sodium palladium arsenide (Na3PdAs3) in C2/m; r2SCAN; L* value 61; a* value -2; b* coordinate in CIELAB colour space 1; C* 2
ordered Hf1.5Ti0.5Ge in Fmm2; HSE06; lowest q = 0 optical phonon frequency ν_opt (minus sign if imaginary) 76.40 cm⁻¹